DFT (r2SCAN) run on Ba2Fe5O11B [No. 143] finished: conventional cell volume (19 atoms) = 248.1 Å³
r2SCAN+rVV10 run on CrMg5As4 [No. 164] finished: conventional cell volume = 412.4 Å³, number of atoms in the cell = 20, volume per atom = 20.62 Å³
MACE-MPA-0 (machine-learned potential) run on infinite-layer CuCaO2 finished: conventional cell volume (4 atoms) = 48.39 Å³, volume per atom = 12.10 Å³
DFT (r2SCAN) run on Th4La3N7 [No. 146] finished: conventional cell volume (hexagonal axes, 42 atoms) = 746.3 Å³
DFT (r2SCAN) run on MgMn3AuSn [R3m] (remark: not the ground state; doubtful) finished: conventional cell volume (hexagonal axes) = 268.4 Å³, number of formula units Z = 3, volume per atom = 14.91 Å³
DFT (LDA) run on Fe3VZr2 [No. 166] (remark: doubtful: it relaxed to a cell whose proportions differ from the given one's by over 8%) finished: conventional cell volume (hexagonal axes) = 243.3 Å³, number of atoms in the cell = 18
DFT (r2SCAN) run on La3Si [No. 62] finished: conventional cell volume (16 atoms) = 520.6 Å³
rigid-ion Morse (force field) run on clinopyroxene magnesium metagermanate [No. 15] finished: conventional cell volume (Z = 8) = 464.3 Å³
r2SCAN+rVV10 run on CuRuCsAs2 [No. 119] finished: conventional cell volume (Z = 2) = 235.1 Å³, volume per atom = 23.51 Å³
DFT-PBEsol run on La3MgO [No. 47] finished: conventional cell volume (5 atoms) = 131.4 Å³
DFT (r2SCAN) run on Hf3Sr2BaO9 [No. 164] finished: conventional cell volume = 210.6 Å³, number of atoms in the cell = 15
DFT (r2SCAN) run on Ga7NiCu8O16 [No. 1] finished: conventional cell volume = 373.1 Å³, number of formula units Z = 1